We ran AMSET without the carriers' screening of phonons (r2SCAN's bands fitted to HSE06's, with spin-orbit coupling) on CdI2-type GeI2 (P-3m1) and found that its polar optical phonon (POP) fraction of intrinsic electron scattering at 900 K is 92 %, its n-type power factor anisotropy at 900 K (AMSET, best-axis peak over worst-axis value at the same doping) is 1.6, its maximum n-type power factor along the best axis at 900 K (AMSET) is 5.8 μW/(cm K²) and its electrical conductivity σ calculated with AMSET for 10¹⁹ cm⁻³ electron doping at 900 K is 11 S/cm.